Computed values

Compound, Symmetry, System, Method, Remark, Result
tetragonal Ba2 Cl2 Mg1 S2, #139, -, HSE06, -, theoretical band-gap energy 3.52 eV
amorphous Si4O5N2, -, -, r2SCAN+rVV10, a learned potential made the glass; the cells have voids; this method failed its lab check; its conductivities tend to be low, Allen–Feldman thermal conductivity κAF at 300 K 0.973 W m⁻¹ K⁻¹; coefficient of thermal diffusivity at 300 K 0.550 mm²/s
Li8TaNb7O24, R3, "Ta vacancy, in the growth that favours it most", r2SCAN with HSE06 band edges, further charges may be stable, formation energy (EF = Eg/2) 5.77 eV
Ca2IrPtAl4, Amm2, -, r²SCAN, -, Ir 5d orbital occupancy per atom 8.4; band center ε_5d − EF of occupied Ir states -2.87 eV; Pt 5d orbital occupancy per atom 9.1; band center ε_5d − EF of occupied Pt states -4.06 eV; Al 3p orbital occupancy per atom 2.4; band center ε_3p − EF of occupied Al states -2.98 eV
orthorhombic Pd1 Se3 Tl1 U1, #63, -, r2SCAN+rVV10, -, ΔEf -1.00 eV/atom
tetragonal Ag1 Au1 Ti1, #129, -, r²SCAN, -, perceptual lightness L* 82; a* coordinate in CIELAB color space 2; b* value 4; C* (CIELAB color) 4
ZnSnSSe, P2/m, -, PBEsol, -, bulk modulus K 70 GPa
orthorhombic Ca2 Sr5 Zn1, #55, -, r²SCAN, -, intraband plasma frequency 2.00 eV; rms band velocity at the Fermi level 3.03 ×10⁵ m/s; figure of merit ρ0λ 41.2 ×10⁻¹⁶ Ω m²; minimum plasma energy ħω_p 1.50 eV; largest intraband plasma frequency 2.64 eV; resistivity × MFP along the best axis 25.8 ×10⁻¹⁶ Ω m²